Calculated properties

Compound & Symmetry & Case & Theory & Remark & Result \\
\hline
cubic TiNb$_{3}$N$_{4}$ & Pm$\bar{3}$m, no. 221 & - & DFT (r2SCAN) & - & Drude plasma energy ħΩ_p 9.68 eV; rms band velocity at the Fermi level 9.11 ×10⁵ m/s; resistivity–mean free path product (ρλ) 4.89 ×10⁻¹⁶ Ω m² \\
orthorhombic Mg$_{2}$CuIn & Amm2, no. 38 & - & DFT (r2SCAN) & - & perceptual lightness L* 89; CIELAB a* 2; b* value -2; C* (CIELAB color) 3 \\
rhombohedral KNaGa$_{2}$Cl$_{8}$ & R$\bar{3}$, no. 148 & - & r2SCAN+rVV10 & - & nearest-neighbour Ga–Cl distance 2.18 Å; nearest-neighbour Na–Cl distance 2.79 Å; nearest-neighbour K–Cl distance 3.49 Å \\
RuAl(110) on PdCoO2(01−12) (delafossite structure) & - & - & r2SCAN+rVV10 & this method failed its lab check & W$_{sep}$ 2.76 J m-2; work of adhesion (capped at twice the metal surface energy) 2.76 J m-2; contact angle θ 89 deg \\
monoclinic NaN$_{3}$ (sodium azide) & C2/m, no. 12 & - & DFT (r2SCAN) & - & nearest-neighbour N–N distance 1.17 Å; nearest-neighbour Na–N distance 2.45 Å \\
orthorhombic MgNiMoO(PO$_{4}$)$_{2}$ & Pnma, no. 62 & - & r2SCAN+U & - & number of 3d electrons per nickel atom in filled states 8.2; barycentre of the filled part of the Ni 3d band referenced to the valence band edge E$_{v}$ -3.44 eV; number of 4d electrons per molybdenum atom in filled states 3.7; barycentre of the filled part of the Mo 4d band referenced to the valence band edge E$_{v}$ -4.13 eV; number of 3p electrons per phosphorus atom in filled states 1.0; barycentre of the filled part of the P 3p band referenced to the valence band edge E$_{v}$ -7.04 eV \\
cubic CdZn$_{3}$S$_{4}$ & P$\bar{4}$3m, no. 215 & Zn$_\text{i}$ center, in the growth that favours it most & r2SCAN with HSE06 band edges & further charges may be stable & formation energy (charge +2, Fermi level at VBM) -1.31 eV; formation energy (charge 0, Fermi level at VBM) 3.93 eV \\
orthorhombic Sr$_{3}$Ga$_{8}$ & Immm, no. 71 & - & DFT (r2SCAN) & - & resistivity–mean free path product along the worst axis 77.4 ×10⁻¹⁶ Ω m² \\
monoclinic BaC & C2/m, no. 12 & - & isotropic Eliashberg theory in r2SCAN & - & isotropic Migdal–Eliashberg critical temperature 0.0 K \\
cubic Na$_{2}$LiGaF$_{6}$ & Fm$\bar{3}$m, no. 225 & - & DFT (PBEsol) & - & E$_{f}$ -2.77 eV per atom \\
orthorhombic Tl$_{4}$BaS$_{7}$ & Pmn2$_{1}$, no. 31 & - & r2SCAN+rVV10 & - & computed Kane parameter E$_{p}$ for the transition across the lowest direct bandgap 1.61 eV \\
monoclinic Cu$_{2}$Al$_{2}$SeS$_{3}$ & C2, no. 5 & Cu$_\text{Al}$ center, in the growth that favours it most & r2SCAN with HSE06 band edges & - & formation energy (charge -2, Fermi level at VBM) 3.33 eV \\
hexagonal LaAuSb & P6$_{3}$/mmc, no. 194 & hole-type charge carriers & r2SCAN + SOC & The undoped crystal's own electrons and holes change the coefficient by 10 μV/K or more up to 10²⁰ per cm³ at 300 K, up to 10²⁰ at 600 K and up to 10²⁰ at 900 K, and the second set's often at heavier doping and lower temperature too. Those values, of which some even have their sign reversed, hang on the overlap, and on giving electrons and holes the same relaxation time. r2SCAN can close a real gap & S (900 K, doping 1e+21 cm⁻³) 59 μV/K \\
RbSr2AtO6 & R-3 & - & DFT (r2SCAN) & - & electric field gradient (EFG) V$_{zz}$ at rubidium nuclei 3.66 ×10²¹ V/m²; EFG asymmetry parameter η at the Rb site 0.00; magnitude of the Rb quadrupole coupling constant 11.8 MHz; max. NQR freq. (Rb) 5.91 MHz; electric field gradient (EFG) V$_{zz}$ at strontium nuclei 6.28 ×10²¹ V/m²; EFG asymmetry parameter η at the Sr site 0.00 \\
monoclinic Rb$_{3}$Na$_{2}$OsO$_{6}$ & C2/m, no. 12 & - & DFT (r2SCAN) & - & E$_{f}$ -1.50 eV per atom \\
glassy Al$_{25}$Hf$_{12.5}$O$_{62.5}$ & - & Co$_\text{Al}$ center, mean over sites & hybrid DFT (HSE06) & this method missed its lab check; a learned potential made the glass & unrelaxed charge transition level from E$_{VBM}$, +1 → 0 in the +1 geometry 1.86 eV; vertical charge transition level below the CBM, charge +1 to 0 3.87 eV; unrelaxed charge transition level from E$_{VBM}$, 0 → -1 in the 0 geometry 3.97 eV; vertical charge transition level below the CBM, charge 0 to -1 1.76 eV; unrelaxed charge transition level from E$_{VBM}$, -1 → 0 in the -1 geometry 1.11 eV; vertical charge transition level below the CBM, charge -1 to 0 4.63 eV \\
PbBPO5 & P3121 & +2.4% biaxial strain in the (10-10) plane & DFT (PBEsol) & - & median ħω of optical transitions 8.780 eV; strain energy per atom 7.602 meV atom⁻¹; ⟨σ$_{∥}$⟩ (tension positive) 4.315 GPa \\
C21H13BF2N2S & P-1 & - & r2SCAN+rVV10 & - & energy separation ΔE to the next valence band 0.00 eV \\
triclinic AlPO$_{4}$ (aluminium orthophosphate) & P$\bar{1}$, no. 2 & - & DFT (r2SCAN) & - & computed min. direct gap 6.49 eV \\
orthorhombic SrCa$_{3}$Pd & Pmn2$_{1}$, no. 31 & - & r2SCAN+rVV10 & - & electric field gradient (EFG) V$_{zz}$ at strontium nuclei -3.93 ×10²¹ V/m²; EFG asymmetry parameter η at the Sr site 0.15; magnitude of the Sr quadrupole coupling constant 29.0 MHz; max. NQR freq. (Sr) 4.83 MHz; electric field gradient (EFG) V$_{zz}$ at palladium nuclei 2.13 ×10²¹ V/m²; EFG asymmetry parameter η at the Pd site 0.03 \\
Cu3AsS4 & P-43m & at 300 K & DFT (r2SCAN) & - & percentage ratio of third-order to harmonic forces under classical thermal sampling 25; four-phonon percentage of the total scattering rate of heat-carrying phonons 14; percentage contribution of tunneling to thermal conductivity 4 \\
AcPaS4 & P4/mmm & at 300 K & r2SCAN+rVV10 & - & phonon thermal conductivity 4.8 W/(m K); lattice thermal conductivity κ$_{pure}$ of isotopically pure material 4.8 W/(m K); phonon thermal conductivity for a grain size of 100 nm 3.3 W/(m K); phonon thermal diffusivity 3.1 mm²/s; volumetric specific heat at constant volume 1.55 MJ/(m³ K); anharmonic linewidth/frequency (heat-capacity-weighted, %) 3.3 \\
orthorhombic Ca$_{6}$RhAg$_{5}$ & Cmmm, no. 65 & - & DFT (r2SCAN) & - & V/N 24.0 Å3/atom \\
monoclinic C$_{12}$H$_{10}$Br$_{6}$CuN$_{2}$O$_{2}$ & P2$_{1}$/c, no. 14 & - & r2SCAN+rVV10 & - & volume magnetization μ$_{0M}$ 0.025 T \\